First-principles data

Compound; Symmetry; Case; Functional; Remark; Result
TiSi; Cmcm; dilute Ga solute; r²SCAN; it replaces Si; "solution energy at the solubility limit 0.11 eV; misfit volume ΔV 2.8 Å³ per solute atom"
CoPd; Cmcm; dilute Al dopant; r²SCAN; it replaces Co; "solution energy at the solubility limit 0.91 eV; misfit volume ΔV 2.4 Å³ per solute atom"
delta-WN; P-6m2; dilute Zn solute; r²SCAN; it replaces W; "solution energy at the solubility limit -0.91 eV; misfit volume ΔV -0.7 Å³ per solute atom"
orthorhombic PtSi; Pnma; dilute Sn dopant; r²SCAN; it replaces Si; "solution energy at the solubility limit 0.69 eV; misfit volume ΔV 8.3 Å³ per solute atom"
D023 MnPd3; -; dilute Fe dopant; r²SCAN; it replaces Mn; "solution energy at the solubility limit 0.08 eV; misfit volume ΔV -2.0 Å³ per solute atom; impurity magnetic moment 3.6 Bohr magnetons"
C40 TaSi2; -; dilute Sc dopant; r²SCAN; it replaces Ta; "solution energy at the solubility limit 0.64 eV; misfit volume ΔV 4.0 Å³ per solute atom; strongest impurity–vacancy binding energy (vacancy on a neighbouring site) 0.03 eV"
Ca2RhCu3; R-3m; dilute Al dopant; r²SCAN; it replaces Cu; "solution energy at the solubility limit 0.63 eV; misfit volume ΔV 5.7 Å³ per solute atom"
Hf5Ge3; P63/mcm; dilute As solute; r²SCAN; it replaces Ge; "solution energy at the solubility limit 0.26 eV; misfit volume ΔV -0.8 Å³ per solute atom"
Hf3Si2; P4/mbm; dilute P solute; r²SCAN; it replaces Si; "solution energy at the solubility limit 0.06 eV; misfit volume ΔV -2.7 Å³ per solute atom"
anti-CdI2-type Ta2C; -; dilute Rh dopant; r²SCAN; it replaces Ta; "solution energy at the solubility limit 1.99 eV; misfit volume ΔV -3.3 Å³ per solute atom"
CsCl-type RuSi; Pm-3m; dilute Ir solute; r²SCAN; it replaces Ru; "solution energy at the solubility limit 0.75 eV; misfit volume ΔV 1.8 Å³ per solute atom"
ZrSi2; Cmcm; dilute substitutional B impurity at the Si site; r²SCAN; -; "solution energy at the solubility limit 0.87 eV; misfit volume ΔV -8.5 Å³ per solute atom"